We ran r2SCAN meta-GGA on NbSb₂ (space group C2/m) and found that its theoretical density is 8.13 g/cm^3, its formation energy with respect to competing phases is -99 meV atom⁻¹, its cohesive energy per atom is 4.16 eV atom⁻¹ and its electronic density of states at the Fermi level N(EF) is 0.12 per eV per atom. In experiments on it, the density is 8.22 g/cm³ (monoclinic).